Within r²SCAN with HSE06 band edges, crystalline ZrC/a-Al₂O₃, interfacial oxygen 4.5 nm⁻² (remark: a learned potential made the glass; doubtful) is found to have a Schottky barrier Φp of 4.706 eV. Within r²SCAN with HSE06 band edges, largely disordered Lu3W on amorphous HfSiO4 with 7 O/nm² between them (remark: a learned potential made the glass; doubtful) is found to have a Schottky barrier Φp of 5.198 eV. Within r²SCAN with HSE06 band edges, crystalline Nb₃HfN₄/a-ZrO₂, interfacial oxygen 7 nm⁻² (remark: a learned potential made the glass; doubtful) is found to have a Schottky barrier Φp of 2.901 eV. Within r²SCAN with HSE06 band edges, largely disordered CaRe/a-ZrO₂, interfacial oxygen 4.5 nm⁻² (remark: a learned potential made the glass; doubtful) is found to have a Schottky barrier Φp of 4.394 eV. crystalline ZrN/a-Al₂O₃, interfacial oxygen 2 nm⁻² was studied in r²SCAN with HSE06 band edges (remark: a learned potential made the glass; doubtful), where its Schottky barrier Φp equals 4.434 eV. Within r²SCAN with HSE06 band edges, crystalline Nb3Ru on amorphous HfO2 with 2 O/nm² between them (remark: a learned potential made the glass; doubtful) is found to have a Schottky barrier Φp of 3.855 eV. amorphous B0.8Hf0.2O1.6 on GaN was studied in r²SCAN with hybrid band edges (remark: a learned potential made the glass), where its valence band offset (barrier for holes from GaN into B₀.₈Hf₀.₂O₁.₆) equals 1.759 eV. Hf₃Mg/a-ZrO₂ was studied in r²SCAN with HSE06 band edges (remark: a learned potential made the glass; doubtful), where its Schottky barrier Φp equals 4.28 eV. Within r²SCAN with hybrid band edges, amorphous Y0.8Hf0.2O0.97N0.42 on 4H-SiC (remark: a learned potential made the glass) is found to have a valence band offset (barrier for holes from 4H-SiC into Y₀.₈Hf₀.₂O₀.₉₇N₀.₄₂) of 0.840 eV. crystalline Hf3MoC4 on amorphous ZrO2 with 7 O/nm² between them was studied in r²SCAN with HSE06 band edges (remark: a learned potential made the glass; doubtful), where its Schottky barrier Φp equals 4.043 eV. largely disordered PbTi/a-HfO₂, interfacial oxygen 2 nm⁻² was studied in r²SCAN with HSE06 band edges (remark: a learned potential made the glass; doubtful), where its Schottky barrier Φp equals 4.211 eV. Within r²SCAN with HSE06 band edges, Al₃Y/a-SiO₂ (remark: a learned potential made the glass; doubtful) is found to have a Schottky barrier Φp of 5.547 eV.